MgCl₂ (Pnma, #62); time-dependent LDA; main peak of electron energy loss by TDDFT: 19.7 eV
CsClO4 (I41/amd); PBE0; calculated band gap: 8.39 eV
Zr₅Sn₃N (P6₃/mcm, #193); r2SCAN; formation energy: -0.95 eV/atom
Ta₃SeI₄Br₃ (P3m1, #156); r2SCAN+rVV10; formation energy: -0.81 eV/atom
CdCl2-type CoCl₂ (R3̄m, #166), 2D form, 2-layer; rVV10; cleavage energy: 0.29 J/m2
tetragonal TlSe; r2SCAN; electronic permittivity: 10.74; vs experiment: electronic permittivity 12
scheelite-type NaTcO₄; HSE06; calculated least direct gap: 4.11 eV
MgZn5O6 (P3m1), +1% biaxial strain in the (0001) plane; PBE0@PBE; calculated band gap: 3.42 eV
ordered In₀.₅Al₀.₅N (P3m1, #156); GW (G₀W₀@PBE); calculated smallest direct gap: 1.878 eV; vs experiment: In0.5Al0.5N (alloy, wurtzite, P63mc): optical gap 2.56 eV (film, sputtered on sapphire, degenerate n-type 10^20-10^21 cm-3, Burstein-Moss shifted)
CaH₂ (Fm3̄m, #225); PET-OMAD-S (machine-learned potential) (remark: without LO-TO splitting); highest zone-center phonon frequency: 957 cm-1
wurtzite MgO (P63mc), (11-20) surface, 16.5 Å film; PW91; surface electron affinity: 2.39 eV; vs experiment: MgO (Fm-3m): surface electron affinity 1 eV
rorisite (CaFCl), at 4 GPa; PBEsol; lowest optical phonon at the zone centre (negative if imaginary): 156.8 cm⁻¹; mean lattice thermal conductivity at 300 K: 5.531 W/(m K); lattice thermal conductivity across the c axis at 300 K: 6.365 W/(m K); lattice thermal conductivity along the c axis at 300 K: 3.863 W/(m K); mean lattice thermal conductivity at 300 K with a single isotope of each element: 5.644 W/(m K)
K₂La₃Te₄ (P3̄m1, #164); r2SCAN+rVV10; net magnetic moment: 0.00 μB/atom
Ho₂Yb₇O₁₀ (Cmcm, #63); HSE06 (remark: 4f levels left out); calculated least direct gap: 0.85 eV
Zr₂PN (P6₃/mmc, #194); PBEsol; phonon-limited resistivity at 300 K along the best direction: 14.86 μΩ cm; ratio of the highest to the lowest resistivity by direction: 1.38; phonon-limited resistivity at 77 K by Ziman's formula: 1.29 μΩ cm; rise of the phonon-limited resistivity with temperature at 300 K: 0.44 % per K; Drude lifetime of the electrons at 300 K: 33.2 fs; plasma energy in PBEsol: 3.00 eV
LaPaO₄ (R3̄m, #166); r2SCAN; static dielectric constant: 21.9